Calculated properties

AlAu3Mg2 (Cmmm, No. 65), (110) surface plane, terminated by half a layer of Au over Mg, Au and Al by r²SCAN -> tensile surface stress τ averaged over in-plane directions 2.0 N/m